| crystal | space group | theory | result |
|---|---|---|---|
| Al2TeO6 | P-31m | HSE06 | conventional cell volume 82.80 Å³; number of atoms in the cell 9; volume per atom 9.200 Å³ |
| CsRbGeCl4 | I4mm | PET-MAD-S 1.6 (machine-learned potential) | conventional cell volume 461.8 Å³; number of formula units Z 2 |
| HfTi3C2Se2 | P3m1 | MS-PBEl | conventional cell volume (8 atoms) 112.4 Å³ |
| CuNi2Zr | I4/mmm | r²SCAN+rVV10 | conventional cell volume 105.1 Å³; number of formula units Z 2 |
| SiO2 | P1 | PET-OMat-S+D3(BJ) (machine-learned potential) | conventional cell volume 206.1 Å³; number of formula units Z 4 |
| TlCsI2 | P-3m1 | PBE | conventional cell volume (4 atoms) 209.9 Å³ |
| rock-salt BaS | - | PET-MAD (a learned potential that was trained on r²SCAN), at its own relaxed structure and not DFT's | conventional cell volume (Z = 4) 264.6 Å³ |
| IrLaGe | P4/nmm | PBE | conventional cell volume 133.7 Å³; number of atoms in the cell 6 |
| GaZnPr | P6_3/mmc | r²SCAN | conventional cell volume (6 atoms) 134.6 Å³ |
| WN2 | R-3m | r²SCAN | conventional cell volume (hexagonal axes, Z = 3) 87.90 Å³ |
| SiCl3Br | Pmn2_1 | HSE06+D3(BJ) | conventional cell volume (Z = 2) 296.8 Å³ |
| Zn12Ag3Cu | P4/mmm | r²SCAN | conventional cell volume 229.8 Å³; number of formula units Z 1 |
| Mg2Zn4Se4TeS | Cm | PBEsol | conventional cell volume 575.0 Å³; number of formula units Z 2 |
| ordered In0.6Al0.4P0.8Sb0.2 | R3m | r²SCAN | conventional cell volume (hexagonal axes, 30 atoms) 760.8 Å³ |
| GeSiO4 | C2221 | PBEsol | conventional cell volume 350.2 Å³; number of formula units Z 4 |
| Hg5STe4 | R3m | LDA | conventional cell volume (hexagonal axes) 950.8 Å³; number of formula units Z 3; volume per atom 31.69 Å³ |